{"formula": "Cs3RbTe2", "sg": "P-4m2", "xc": "PBEsol+D3(BJ)", "theoretical band gap [eV]": 1.9}
{"formula": "GeO3Si", "sg": "R-3", "xc": "strained cells' stresses (r2SCAN+rVV10)", "longitudinal modulus, as AMSET was given it [GPa]": 122}
{"formula": "AgCrSnS4", "sg": "Imma", "xc": "DFT (r2SCAN)", "net moment [μB/atom]": 0.0}
{"formula": "perovskite F3MnNa", "xc": "hybrid DFT (HSE06)", "theoretical least direct gap [eV]": 5.10}
{"formula": "TaN (10-11) [P-6m2]/PbCl2 (001) [Pnma] interface", "xc": "r2SCAN+rVV10", "shortest distance across [Å]": 2.37, "interface dipole [eV]": 0.41}
{"formula": "Al4Cu3GaY2", "sg": "P-4m2", "xc": "DFT (r2SCAN)", "elastic constant (C11) [GPa]": 177, "elastic constant (C12) [GPa]": 40.3, "elastic constant (C13) [GPa]": 75.4, "elastic constant (C33) [GPa]": 140, "elastic constant (C44) [GPa]": 48.1, "elastic constant (C66) [GPa]": 52.5}
{"formula": "Rh2(SO4)3", "sg": "R-3", "xc": "DFT (r2SCAN)", "volume [Å³/atom]": 12}
{"formula": "O11P4Zn", "sg": "P-1", "xc": "r2SCAN shifted to the HSE06 gap", "refractive index at 589 nm (at 33° from b)": 1.59, "refractive index at 589 nm (at 24° from c)": 1.60, "refractive index at 589 nm (at 59° from a)": 1.61}
{"formula": "SrTe3", "sg": "P-42_1m", "xc": "hybrid DFT (HSE06)", "theoretical band gap [eV]": 1.2}
{"formula": "LuO6Ra2Re", "sg": "Fm-3m", "xc": "DFT (r2SCAN)", "states at the Fermi level per eV per atom of its element (Ra 6d)": 0.078, "states at the Fermi level per eV per atom of its element (Lu 5d)": 0.15, "states at the Fermi level per eV per atom of its element (Lu 4f)": 0.015, "states at the Fermi level per eV per atom of its element (Re 5d)": 2.41, "states at the Fermi level per eV per atom of its element (O 2p)": 0.25}
{"formula": "La3Te4Br", "sg": "Pnma", "xc": "r2SCAN+rVV10", "energy above hull [meV/atom]": 0.0, "cohesive energy [eV/atom]": 4.99, "density [g/cm³]": 6.46, "formation energy with spin-orbit coupling [eV/atom]": -1.960}
{"formula": "Ni15PdZn4", "sg": "P4/mmm", "xc": "DFT (r2SCAN)", "mean Bader basin volume (Ni) [Å³]": 11.1, "mean Bader basin volume (Pd) [Å³]": 14.4, "mean Bader basin volume (Zn) [Å³]": 10.5}